Simulation summary

At the PET-OMAD-S (machine-learned potential) level, Y2Sc2GaN5 (space group I4/mmm) shows a unit cell volume (20 atoms) of 245.8 Å³.